Calculated properties

| Crystal | Space group | Case | Method | Remark | Result |
|---|---|---|---|---|---|
| Tl2CaGeCl6 | R-3 | - | r2SCAN+rVV10 | - | theoretical lowest direct bandgap 3.76 eV; theoretical band gap with SOC 3.55 eV |
| GaNbI8 | Cmcm | (100) surface plane | r2SCAN+U | - | γ_surf 0.0 J m⁻² |
| Ca2CdAsBi | Cmc2_1 | (110) surface plane, 8.6 Å thick layer | LDA | - | surface ionisation energy 3.3 eV |
| Mg2RhAu3 | Pm | - | r²SCAN | - | 46 component of the elastic stiffness tensor in Voigt notation -2.6 GPa |
| C2H16N4O18P2U2 | P-1 | - | r2SCAN+rVV10 | - | magnetic moment 0.0 μ_B/atom |
| FeCo6Al5 | Cmmm | (010) surface, ending in Co2Al2 over FeCo2Al | r²SCAN | - | Al surface-atom displacement along the outward normal, referenced to the slab center 0.01 Å; Co surface-atom displacement along the outward normal, referenced to the slab center -0.03 Å |
| Ca3LaMn4O12 | Pm | - | r2SCAN+U | - | O 2p electron count per atom (filled states) 5.0; band center ε_2p − EF of occupied O states -3.46 eV |
| Cs2PaF7 | C2/c | (10-1) surface plane, top layer F, then Cs, from the bulk band edges | r²SCAN | - | surface electron affinity χ 3.0 eV |
| RhPt4Cu4 | I4/mmm | - | r²SCAN | - | Rh 4d electron count per atom (filled states) 8.4; band center ε_4d − EF of occupied Rh states -2.27 eV; Pt 5d electron count per atom (filled states) 9.0; band center ε_5d − EF of occupied Pt states -3.32 eV; Cu 3d electron count per atom (filled states) 9.7; band center ε_3d − EF of occupied Cu states -2.51 eV |
| Pd8Zn2Se | Immm | - | r²SCAN | - | plasma frequency 3.72 eV; r.m.s. Fermi speed 4.71 ×10⁵ m/s; λ × ρ0 17.6 ×10⁻¹⁶ Ω m²; min. plasma freq. 3.49 eV; maximum plasma frequency 4.02 eV; best-axis ρλ 16.1 ×10⁻¹⁶ Ω m² |
| Sr3SnOSe4 | I4cm | non-spin-polarized | r²SCAN | - | theoretical energy band gap 1.9 eV |
| CaAg2F6 | P-1 | - | r2SCAN+rVV10 | - | Curie-Weiss temperature θCW -33 K |
| Ga2GeSe | I-42d | - | r²SCAN | - | absolute value of eQV_zz/h at the germanium nucleus 2.77 MHz; highest ν_NQR(Ge) 0.462 MHz; Se-site Vzz 0.78 ×10²¹ V/m²; EFG asymmetry (Se) 0.00 |
| magnesium germanium nitride | I-42d | - | PET-OMAD-S (machine-learned potential) | without LO-TO splitting | highest Γ-point phonon frequency 726 cm⁻¹ |
| Ca2RhGa2 | C2/m | - | r²SCAN | - | G 26.5 GPa; Young modulus 68.8 GPa; Poisson ratio (ν) 0.30; mass density 4.83 g cm⁻³; modulus of hydrostatic compression 55.0 GPa; universal anisotropy index A^U 0.97 |
| K2SmP2S7 | C2 | (001) surface plane, top layer K, then S, from the bulk band edges | HSE | 4f levels left out | surface ionisation energy 5.4 eV |
| EuAg4In8 | I4/mmm | - | r²SCAN | - | bulk modulus 60 GPa |
| V5Zn | Cmmm | - | r²SCAN | - | unscreened plasma energy of the conduction electrons 5.24 eV; lowest principal unscreened plasma frequency 3.12 eV; lowest plasmon frequency 11.86 eV; solar-weighted absorptance of an optically thick sample 37 %; VLT (10 nm film) 22 %; hyperbolic bandwidth 0.00 eV |
| WBe12 | I4/mmm | - | r²SCAN | - | imaginary part of the interband dielectric function at 0.5 eV 49; imaginary part of the interband dielectric function at 0.75 eV 55; imaginary part of the interband dielectric function at 1 eV 38; imaginary part of the interband dielectric function at 1.25 eV 32; imaginary part of the interband dielectric function at 1.5 eV 30; imaginary part of the interband dielectric function at 2 eV 14 |
| KZnSbSe3 | P2_1/m | - | r2SCAN+rVV10 | - | dNN(Zn–Se) 2.46 Å; dNN(Sb–Se) 2.60 Å; dNN(K–Se) 3.31 Å |
| amorphous Al89La11 oxynitride with 43% N | - | - | r2SCAN+rVV10 | a learned potential made the glass | ρ 3.62 g cm⁻³ |
| silicon dioxide | I4_1/amd | - | r2SCAN-L | - | energy difference ΔE with respect to the Pa-3 phase -305.5 meV/atom |
| InPSTe2 | Imm2 | - | MACE-MPA-0 (machine-learned potential) | - | formation energy per atom 0.0 eV per atom |
| Sr2SbCl | I4_1/amd | - | r2SCAN+rVV10 | - | atomic volume 34 Å3/atom |
| YAlCO | P6_3mc | T = 600 K | r²SCAN | - | ω at 50% κph accumulation 97 cm⁻¹; ω at 90% κph accumulation 256 cm⁻¹ |
| ordered SnTe0.75Se0.25 | P2/c | - | r2SCAN+rVV10 | - | ⟨V_Bader⟩(Sn) 25.3 Å3; ⟨V_Bader⟩(Te) 37.1 Å3; ⟨V_Bader⟩(Se) 31.2 Å3 |
| FrY(BH4)4 | I4_1/a | - | r²SCAN | - | energy above the ground-state hull 0.0 meV/atom; mass density 2.25 g cm⁻³; formation enthalpy with spin-orbit coupling -0.367 eV per atom |
| GaN | - | B migration by the interstitial mechanism, wurtzite, charge +3 | RPA+ on r2SCAN's orbitals | this method missed its lab check | Em in the (0 0 1) plane 1.29 eV |
| V2B | Fddd | - | r²SCAN | - | plasma frequency 3.11 eV; r.m.s. Fermi speed 2.64 ×10⁵ m/s; λ × ρ0 14.6 ×10⁻¹⁶ Ω m²; min. plasma freq. 1.71 eV; maximum plasma frequency 3.80 eV; best-axis ρλ 9.82 ×10⁻¹⁶ Ω m² |
| BiMgO3 | R3 | at 300 K | r²SCAN | - | lattice thermal conductivity along the a axis 3.5 W m⁻¹ K⁻¹; lattice thermal conductivity along the b axis 3.5 W m⁻¹ K⁻¹; κ_lat (c axis) 3.6 W m⁻¹ K⁻¹ |
| Mg4SnZnO6 | C2/m | - | SevenNet-0+D3(BJ) (machine-learned potential) | without LO-TO splitting | highest Γ-point phonon frequency 584 cm⁻¹ |
| Sr2Au3In4Sn | P-4m2 | - | r²SCAN | - | resistivity–mean free path product along the worst axis 26.1 ×10⁻¹⁶ Ω m² |